When cubic NiSi2 (Fm-3m) is calculated with vdW-DF-cx, the unit-cell volume is 160.9 Å³ and the number of atoms in the cell is 12.
We ran r2SCAN on hexagonal InNSc2 (P6_3/mmc) and found that its unit-cell volume (8 atoms) is 137.1 Å³ and its volume per atom is 17.14 Å³.
When monoclinic Ca5Ge2S5Se2 (P2_1/m) is calculated with r2SCAN, the unit-cell volume (28 atoms) is 647.1 Å³ and the volume per atom is 23.11 Å³.
When MoWTl2O8 (Immm) is calculated with PBEsol, the unit-cell volume (24 atoms) is 317.5 Å³.